First-principles data

Compound, Space group, System, Method, Result
Ca₅Si₂N₆, "C2/m, No. 12", "calcium vacancy (V_Ca), lattice site 4h, frac. coords 0 0.24 0.5, in the growth limit where the defect forms most readily", r²SCAN with HSE06 band edges, formation energy with Fermi level at valence band top (charge +4) 3.07 eV; formation energy with Fermi level at valence band top (charge -1) 4.38 eV; formation energy with Fermi level at valence band top (charge -2) 5.27 eV
Sr2GaGeN, P21/m, "interstitial H, in the growth that favours it most", r²SCAN with HSE06 band edges, formation energy with Fermi level at valence band top (charge +1) 0.56 eV; formation energy with Fermi level at valence band top (charge -1) 1.25 eV